DFT results

Within r2SCAN+U, MnCa4O5 (space group P21/m, no. 11) is found to have a unit cell volume (Z = 2) of 263.6 Å³ and a volume per atom of 13.18 Å³.
CdHgOSe (space group Pca21, no. 29) was studied in r2SCAN meta-GGA, where its cell volume equals 343.5 Å³ and its number of atoms in the cell equals 16.
Sn2AuLi2 (space group I41/amd, no. 141) was studied in r2SCAN meta-GGA, where its volume of the unit cell equals 415.6 Å³ and its number of formula units Z equals 4.
Ru8Ta (space group I4/mmm, no. 139) was studied in SevenNet-0 (machine-learned potential), where its cell volume V (18 atoms) equals 262.3 Å³.
In3AlNAs3 (space group Cm) was studied in DFT-LDA, where its cell volume (Z = 2) equals 361.4 Å³.
NaK2IF2 (space group P4/mmm, no. 123) was studied in r2SCAN meta-GGA, where its unit cell volume (Z = 1) equals 138.8 Å³.
V2Ti4Sc2La2Sr5Sb2O17 (space group I4/mmm, no. 139) was studied in r2SCAN meta-GGA, where its unit cell volume (68 atoms) equals 976.5 Å³ and its volume per atom equals 14.36 Å³.
Within r2SCAN meta-GGA, Zn2MgSeTe2 (space group P3m1, no. 156) is found to have a unit cell volume (Z = 1) of 168.3 Å³.
Within DFT (PBEsol), GeGaSbSe4 (space group I-4m2, no. 119) is found to have a unit cell volume of 326.0 Å³, a number of formula units Z of 2 and a volume per atom of 23.28 Å³.
Within r2SCAN meta-GGA, Ga2RhCo3V2 (space group Pn-3m, no. 224) is found to have a unit cell volume (16 atoms) of 197.0 Å³.
Within r2SCAN+U+rVV10, VOCl (space group Pmmn, no. 59) is found to have a unit-cell volume (Z = 2) of 98.34 Å³.
TiTaS2Se2 (space group C2/m) was studied in rev-vdW-DF2, where its cell volume equals 245.1 Å³ and its number of atoms in the cell equals 12.
NiCeC2 (space group Amm2, no. 38) was studied in HSE06 hybrid DFT, where its conventional cell volume equals 107.2 Å³, its number of atoms in the cell equals 8 and its volume per atom equals 13.40 Å³.
Within LDA+U, VTlBr6 (space group F-43m, no. 216) is found to have a unit cell volume of 926.1 Å³ and a number of formula units Z of 4.
Cd3N2 (space group P-3m1, no. 164) was studied in r2SCAN meta-GGA, where its unit cell volume equals 75.64 Å³ and its number of atoms in the cell equals 5.
Within vdW-DF3-opt2, As3Se2 (space group R-3m, no. 166) is found to have a volume of the conventional unit cell (hexagonal axes, Z = 3) of 331.2 Å³.
Al2ZnSe4 (space group I-42m, no. 121) was studied in MS1, where its unit cell volume equals 342.3 Å³ and its number of atoms in the cell equals 14.
Li5CuSe3 (space group I-4m2) was studied in r2SCANh, where its conventional cell volume (18 atoms) equals 310.3 Å³.
NiGe (space group P4/nmm) was studied in MACE-MPA-0 (machine-learned potential), where its cell volume V (4 atoms) equals 53.06 Å³ and its volume per atom equals 13.26 Å³.
Within DFT (PBE), ZnKAs (space group P4/nmm, no. 129) is found to have a volume of the conventional unit cell (Z = 2) of 150.5 Å³.
RbCs3Br4F4 (space group Amm2, no. 38) was studied in DFT (PBEsol), where its conventional cell volume equals 698.6 Å³ and its number of atoms in the cell equals 24.
Sn2AuNi2Sb2 (space group R-3m, no. 166) was studied in DFT (PBEsol), where its unit cell volume (hexagonal axes, 21 atoms) equals 417.4 Å³.
InGaAl2P4 (space group R3m) was studied in DFT (PBEsol), where its unit cell volume (hexagonal axes) equals 516.2 Å³ and its number of formula units Z equals 3.
Within DFT (PBEsol), CsRbO (space group F-43m) is found to have a cell volume (Z = 4) of 327.7 Å³ and a volume per atom of 27.31 Å³.
Ti5CN4 (space group C2/m) was studied in DFT-LDA, where its volume of the conventional unit cell (20 atoms) equals 183.7 Å³.
Within DFT (PBEsol), c-BN is found to have a unit-cell volume (8 atoms) of 46.96 Å³.
Al4ScCsCTe2Se4 (space group I-4m2, no. 119) was studied in r2SCAN meta-GGA, where its conventional cell volume (26 atoms) equals 653.1 Å³.
UPd5Al2 (space group I4/mmm) was studied in DFT (PBEsol), where its unit-cell volume (Z = 2) equals 250.0 Å³.
Within r2SCAN+rVV10, Zr3Pb2Se8 (space group C2/m, no. 12) is found to have a unit cell volume of 737.4 Å³ and a number of formula units Z of 2.
Within r2SCAN meta-GGA, La2AuP2O (space group C2/m) is found to have a volume of the unit cell of 508.3 Å³ and a number of atoms in the cell of 24.
ZrNiAl-type AlPdY was studied in TM, where its cell volume V equals 175.9 Å³ and its number of formula units Z equals 3.
HfTi5C3N3 (space group P4mm) was studied in DFT-LDA, where its unit cell volume (Z = 1) equals 118.1 Å³.